Calculated properties

crystal  space group  method  result
Cd2SiGePAs3  P1, No. 1  PET-MAD-S 1.6+D3(BJ) (machine-learned potential)  volume of the unit cell 187.8 Å³; number of atoms in the cell 8
Mn6Li2Na3P6  Cmm2, No. 35  r2SCAN meta-GGA  volume of the unit cell (Z = 2) 628.0 Å³
NpCe3O8  R-3m, No. 166  r2SCAN meta-GGA  volume of the unit cell (hexagonal axes) 481.3 Å³; number of atoms in the cell 36
ThHfSi2O8  I-4m2  r2SCAN meta-GGA  volume of the unit cell 290.9 Å³; number of formula units Z 2